First-principles data

When Li₄Ba₃Sb₄ [Immm] is calculated with HSE06+SOC, the thermoelectric power of the undoped crystal at room temperature with density-of-states scattering is 30 uV/K, the thermoelectric power of the undoped crystal at 600 K with density-of-states scattering is -26 uV/K and the thermoelectric power of the undoped crystal at 900 K with density-of-states scattering is -55 uV/K. When CaBi₂O₆ [P4₂/mnm] is calculated with HSE06+SOC, the thermoelectric power of the undoped crystal at 600 K with density-of-states scattering is -839 uV/K and the thermoelectric power of the undoped crystal at 900 K with density-of-states scattering is -559 uV/K. When HfGa₂ [I4₁/amd] is calculated with HSE06+SOC, the thermoelectric power of the undoped crystal at 600 K with density-of-states scattering is 5 uV/K and the thermoelectric power of the undoped crystal at 900 K with density-of-states scattering is 11 uV/K. When Cs₂U₂O₇ [C2/m] is calculated with r²SCAN+SOC (remark: The undoped crystal's own electrons and holes change the coefficient by 10 μV/K or more up to 10¹⁸ per cm³ at 900 K, and the second set's often at heavier doping and lower temperature too. Those values hang on the gap, and on giving electrons and holes the same relaxation time. r2SCAN usually makes a gap too narrow. HSE06 gives these bands a gap of 2.96 eV), the thermoelectric power of the undoped crystal at 900 K with density-of-states scattering is 228 uV/K. We ran r²SCAN+SOC on MgIn₂SnAs₄ [I-42m] (remark: The undoped crystal's own electrons and holes change the coefficient by 10 μV/K or more up to 10¹⁸ per cm³ at 600 K and up to 10¹⁹ at 900 K, and the second set's often at heavier doping and lower temperature too. Those values hang on the gap, and on giving electrons and holes the same relaxation time. r2SCAN usually makes a gap too narrow. HSE06 gives these bands a gap of 0.85 eV) and found that its thermoelectric power of the undoped crystal at room temperature with density-of-states scattering is -922 uV/K, its thermoelectric power of the undoped crystal at 600 K with density-of-states scattering is -442 uV/K and its thermoelectric power of the undoped crystal at 900 K with density-of-states scattering is -281 uV/K. When ThSiSe [I4/mmm] is calculated with HSE06+SOC, the thermoelectric power of the undoped crystal at 600 K with density-of-states scattering is 24 uV/K and the thermoelectric power of the undoped crystal at 900 K with density-of-states scattering is 26 uV/K. We ran r²SCAN+SOC on LaY2N3 [C2/m] (remark: The undoped crystal's own electrons and holes change the coefficient by 10 μV/K or more up to 10¹⁸ per cm³ at 600 K and up to 10¹⁹ at 900 K, and the second set's often at heavier doping and lower temperature too. Those values, of which some even have their sign reversed, hang on the gap, and on giving electrons and holes the same relaxation time. r2SCAN usually makes a gap too narrow. HSE06 gives these bands a gap of 1.04 eV) and found that its thermoelectric power of the undoped crystal at room temperature with density-of-states scattering is -918 uV/K, its thermoelectric power of the undoped crystal at 600 K with density-of-states scattering is -513 uV/K and its thermoelectric power of the undoped crystal at 900 K with density-of-states scattering is -364 uV/K. We ran r²SCAN+SOC on ordered CdSe₀.₂₅S₀.₇₅ [R3m] and found that its thermoelectric power of the undoped crystal at 600 K with density-of-states scattering is -934 uV/K and its thermoelectric power of the undoped crystal at 900 K with density-of-states scattering is -630 uV/K. When AgMg₂InSe₄ [Cm] is calculated with HSE06+SOC, the thermoelectric power of the undoped crystal at 600 K with density-of-states scattering is -943 uV/K and the thermoelectric power of the undoped crystal at 900 K with density-of-states scattering is -625 uV/K. When Mo₃Se₄S₂ [P3m1] is calculated with HSE06+SOC, the thermoelectric power of the undoped crystal at 600 K with density-of-states scattering is -569 uV/K and the thermoelectric power of the undoped crystal at 900 K with density-of-states scattering is -409 uV/K. When Al₃BC [P6₃/mmc] is calculated with HSE06+SOC, the thermoelectric power of the undoped crystal at 600 K with density-of-states scattering is -637 uV/K and the thermoelectric power of the undoped crystal at 900 K with density-of-states scattering is -428 uV/K. We ran HSE06+SOC on NaBaBi [P-62m] and found that its thermoelectric power of the undoped crystal at room temperature with density-of-states scattering is -761 uV/K, its thermoelectric power of the undoped crystal at 600 K with density-of-states scattering is -403 uV/K and its thermoelectric power of the undoped crystal at 900 K with density-of-states scattering is -267 uV/K. When ScSe₂ [C2/m] is calculated with r²SCAN+SOC (remark: The undoped crystal's own electrons and holes change the coefficient by 10 μV/K or more up to 10¹⁸ per cm³ at 900 K, and the second set's often at heavier doping and lower temperature too. Those values hang on the gap, and on giving electrons and holes the same relaxation time. r2SCAN usually makes a gap too narrow. HSE06 gives these bands a gap of 1.90 eV), the thermoelectric power of the undoped crystal at 900 K with density-of-states scattering is -478 uV/K. When ordered CdSnAs₀.₅P₁.₅ [C2] is calculated with HSE06+SOC, the thermoelectric power of the undoped crystal at 600 K with density-of-states scattering is -830 uV/K and the thermoelectric power of the undoped crystal at 900 K with density-of-states scattering is -545 uV/K. We ran r²SCAN+SOC on KCu₃Se₂ [C2/m] (remark: The undoped crystal's own electrons and holes change the coefficient by 10 μV/K or more up to 10¹⁹ per cm³ at 600 K and up to 10²⁰ at 900 K, and the second set's often at heavier doping and lower temperature too. Those values, of which some even have their sign reversed, hang on the gap, and on giving electrons and holes the same relaxation time. r2SCAN usually makes a gap too narrow. HSE06 gives these bands a gap of 1.02 eV) and found that its thermoelectric power of the undoped crystal at room temperature with density-of-states scattering is -605 uV/K, its thermoelectric power of the undoped crystal at 600 K with density-of-states scattering is -299 uV/K and its thermoelectric power of the undoped crystal at 900 K with density-of-states scattering is -204 uV/K. We ran r²SCAN+SOC on WGe₂ [I4/mmm] (remark: The undoped crystal's own electrons and holes change the coefficient by 10 μV/K or more up to 10²¹ per cm³ at 300 K, up to 10²¹ at 600 K and up to 10²¹ at 900 K, and the second set's often at heavier doping and lower temperature too. Those values, of which some even have their sign reversed, hang on the overlap, and on giving electrons and holes the same relaxation time. HSE06 gives these bands no gap) and found that its thermoelectric power of the undoped crystal at room temperature with density-of-states scattering is -15 uV/K, its thermoelectric power of the undoped crystal at 600 K with density-of-states scattering is -27 uV/K and its thermoelectric power of the undoped crystal at 900 K with density-of-states scattering is -37 uV/K. We ran HSE06+SOC on Bi2TeSe2 [R3m] and found that its thermoelectric power of the undoped crystal at room temperature with density-of-states scattering is -89 uV/K, its thermoelectric power of the undoped crystal at 600 K with density-of-states scattering is -79 uV/K and its thermoelectric power of the undoped crystal at 900 K with density-of-states scattering is -66 uV/K. We ran r²SCAN+SOC on YCuMgSe3 [P21/m] (remark: The undoped crystal's own electrons and holes change the coefficient by 10 μV/K or more up to 10¹⁸ per cm³ at 900 K, and the second set's often at heavier doping and lower temperature too. Those values hang on the gap, and on giving electrons and holes the same relaxation time. r2SCAN usually makes a gap too narrow) and found that its thermoelectric power of the undoped crystal at 600 K with density-of-states scattering is -758 uV/K and its thermoelectric power of the undoped crystal at 900 K with density-of-states scattering is -516 uV/K. We ran r²SCAN+SOC on verbeekite (PdSe₂) (remark: The undoped crystal's own electrons and holes change the coefficient by 10 μV/K or more up to 10¹⁹ per cm³ at 300 K, up to 10²⁰ at 600 K and up to 10²¹ at 900 K, and the second set's often at heavier doping and lower temperature too. Those values, of which some even have their sign reversed, hang on the gap, and on giving electrons and holes the same relaxation time. r2SCAN usually makes a gap too narrow. HSE06 gives these bands a gap of 0.71 eV) and found that its thermoelectric power of the undoped crystal at room temperature with density-of-states scattering is -240 uV/K, its thermoelectric power of the undoped crystal at 600 K with density-of-states scattering is -175 uV/K and its thermoelectric power of the undoped crystal at 900 K with density-of-states scattering is -137 uV/K. We ran r²SCAN+SOC on Ca5Al2P6 [Pbam] (remark: The undoped crystal's own electrons and holes change the coefficient by 10 μV/K or more up to 10¹⁹ per cm³ at 900 K, and the second set's often at heavier doping and lower temperature too. Those values hang on the gap, and on giving electrons and holes the same relaxation time. r2SCAN usually makes a gap too narrow. HSE06 gives these bands a gap of 1.19 eV) and found that its thermoelectric power of the undoped crystal at 600 K with density-of-states scattering is -368 uV/K and its thermoelectric power of the undoped crystal at 900 K with density-of-states scattering is -138 uV/K. When orthorhombic BaNi₂P₄ is calculated with HSE06+SOC, the thermoelectric power of the undoped crystal at room temperature with density-of-states scattering is -3 uV/K, the thermoelectric power of the undoped crystal at 600 K with density-of-states scattering is -4 uV/K and the thermoelectric power of the undoped crystal at 900 K with density-of-states scattering is -5 uV/K. We ran r²SCAN+SOC on enargite-type Cu₃SbS₄ (remark: The undoped crystal's own electrons and holes change the coefficient by 10 μV/K or more up to 10²⁰ per cm³ at 300 K, up to 10²⁰ at 600 K and up to 10²¹ at 900 K, and the second set's often at heavier doping and lower temperature too. Those values, of which some even have their sign reversed, hang on the gap, and on giving electrons and holes the same relaxation time. r2SCAN usually makes a gap too narrow. HSE06 gives these bands a gap of 0.49 eV) and found that its thermoelectric power of the undoped crystal at room temperature with density-of-states scattering is -58 uV/K, its thermoelectric power of the undoped crystal at 600 K with density-of-states scattering is -35 uV/K and its thermoelectric power of the undoped crystal at 900 K with density-of-states scattering is -15 uV/K. When CaPdBN [P4/nmm] is calculated with HSE06+SOC, the thermoelectric power of the undoped crystal at room temperature with density-of-states scattering is -81 uV/K, the thermoelectric power of the undoped crystal at 600 K with density-of-states scattering is -56 uV/K and the thermoelectric power of the undoped crystal at 900 K with density-of-states scattering is -30 uV/K. When In₂HfS₃ [P2₁/m] is calculated with r²SCAN+SOC (remark: The undoped crystal's own electrons and holes change the coefficient by 10 μV/K or more up to 10¹⁹ per cm³ at 300 K, up to 10²⁰ at 600 K and up to 10²⁰ at 900 K, and the second set's often at heavier doping and lower temperature too. Those values, of which some even have their sign reversed, hang on the gap, and on giving electrons and holes the same relaxation time. r2SCAN usually makes a gap too narrow. HSE06 gives these bands a gap of 0.11 eV), the thermoelectric power of the undoped crystal at room temperature with density-of-states scattering is -20 uV/K, the thermoelectric power of the undoped crystal at 600 K with density-of-states scattering is 3 uV/K and the thermoelectric power of the undoped crystal at 900 K with density-of-states scattering is 20 uV/K.